First-principles data

compound; space group; method; remark; result
HoPtAs; P6₃/mmc; r2SCAN; -; "unit cell volume 237.5 Å³; number of formula units Z 4"
Mg₂SnS₄; Fd3̄m; MACE-MPA-0 (machine-learned potential); -; volume of the unit cell (56 atoms) 1210 Å³
La₂TbAg; Imm2; PBEsol; not the ground state; "cell volume 229.2 Å³; number of formula units Z 2"
Ta₃Ir; Pm3̄n; r2SCAN; -; "unit-cell volume 135.8 Å³; number of atoms in the cell 8"